DFT results

| Compound | Theory | Remark | Inverse interface capacitance with frozen ions [m²/F] | Added equivalent oxide thickness with frozen ions [Å] |
|---|---|---|---|---|
| P63/m Si3N4(0001) on Im-3m Mo(111) | r²SCAN+rVV10 | an idealized interface; this method failed its lab check | -1.6 | -0.6 |
| α-CaF2(110)/cubic TiN(100) | r²SCAN+rVV10 | an idealized interface; this method failed its lab check | 3.6 | 1.2 |